Computed values

DFT (r2SCAN) predicts that double perovskite Ba2YOsO6 has a cell volume V (Z = 4) of 586.8 Å³ and a volume per atom of 14.67 Å³. DFT (r2SCAN) gives Nb2TiSiC4 (space group P3m1) a cell volume V (8 atoms) of 103.4 Å³. hybrid DFT (HSE06) gives Zr4Ni4AlGaSb2 (space group No. 82) a unit cell volume of 430.7 Å³, a number of formula units Z of 2 and a volume per atom of 17.95 Å³. DFT (PBE) gives Cd3SeTe2 (space group No. 21) a conventional cell volume of 360.0 Å³ and a number of formula units Z of 2. hybrid DFT (HSE06) predicts that RbLuO2 (space group R-3m) has a cell volume V (hexagonal axes, Z = 3) of 196.4 Å³. DFT (r2SCAN) predicts that ReGaAl2 (space group No. 136) has a unit cell volume of 293.8 Å³, a number of formula units Z of 4 and a volume per atom of 18.36 Å³. DFT-LDA predicts that SnGe2SiO8 (space group Cmmm) has a volume of the conventional unit cell of 228.9 Å³, a number of atoms in the cell of 24 and a volume per atom of 9.536 Å³. DFT (r2SCAN) predicts that ZnSiN2 (space group R3m) has a volume of the conventional unit cell (hexagonal axes, 12 atoms) of 125.4 Å³ and a volume per atom of 10.45 Å³.